Computed values

formula  symmetry  method  remark  result
Ni4Pt4RuFe  P4mm, tetragonal  HSE06 hybrid DFT  doubtful  cell volume (10 atoms) 132.8 Å³
Ga5PAs3Sb  R3m  r2SCAN meta-GGA  -  cell volume (hexagonal axes) 702.1 Å³; number of formula units Z 3
AlSnGaNi2  P2/m, monoclinic  r2SCAN+rVV10  -  cell volume 147.7 Å³; number of formula units Z 2
Bi3In3S8  R-3m, rhombohedral  r2SCAN meta-GGA  -  cell volume (hexagonal axes) 1128 Å³; number of formula units Z 3